Calculated properties

Crystal, Space group, Functional, Result
hexagonal Mn2NiN, #194, r²SCAN, shear modulus 87.8 GPa; Young's modulus 221 GPa; Poisson ratio 0.26; density 7.01 g/cm³; hydrostatic bulk modulus 152 GPa; universal anisotropy index 0.04
orthorhombic barium monogermanide, #19, r²SCAN, shear modulus 17 GPa; Young's modulus 43 GPa